First-principles data

DFT-PBE predicts that TiVP2 [Imm2] has a volume of the unit cell of 115.8 Å³ and a number of atoms in the cell of 8.
DFT (r2SCAN) predicts that Li2BiAsO6 [P4/m, #83] has a volume of the conventional unit cell of 109.1 Å³, a number of formula units Z of 1 and a volume per atom of 10.91 Å³.
SevenNet-l3i5 (machine-learned potential) gives In2PAs [P-4m2, #115] a volume of the conventional unit cell of 112.1 Å³ and a number of formula units Z of 1.
PBE+D4 predicts that B1 potassium fluoride has a cell volume of 156.4 Å³ and a number of atoms in the cell of 8.
DFT-PBEsol gives CuAgHgSnSe2Te2 [C2, #5] a volume of the conventional unit cell (16 atoms) of 453.3 Å³ and a volume per atom of 28.33 Å³.
rev-vdW-DF2 predicts that Sn4C3Ge [P3m1] has a unit cell volume (8 atoms) of 152.0 Å³.
DFT (r2SCAN) predicts that TlInBi2O8 [C2/m, #12] has a unit cell volume of 381.1 Å³ and a number of formula units Z of 2.
DFT (r2SCAN) gives V16AsSe15 [Cm, #8] a unit cell volume (64 atoms) of 1172 Å³ and a volume per atom of 18.31 Å³.
r2SCAN-L predicts that Zn3PdGa2Al3 [P-62m] has a volume of the unit cell of 143.5 Å³, a number of formula units Z of 1 and a volume per atom of 15.95 Å³.
DFT (r2SCAN) predicts that Cu4B4S7 [C2, #5] has a volume of the conventional unit cell (Z = 2) of 410.4 Å³.
rev-vdW-DF2 gives Ga3Se4 [R-3m, #166] a unit cell volume (hexagonal axes, Z = 3) of 455.9 Å³.
DFT (r2SCAN) predicts that BaNb3O8 [Amm2, #38] has a conventional cell volume of 332.2 Å³ and a number of formula units Z of 2.
DFT (r2SCAN) predicts that MoNi [P21/m] has a cell volume V of 51.54 Å³ and a number of formula units Z of 2.
r2SCAN+U predicts that Cs3PuBr6 [P21/c, #14] has a cell volume (Z = 2) of 909.4 Å³.
DFT-PBEsol gives In4As3Bi [Amm2, #38] a unit cell volume (Z = 2) of 487.6 Å³.
r2SCAN+rVV10 gives NbSe [Pnma] a unit-cell volume (Z = 4) of 147.4 Å³.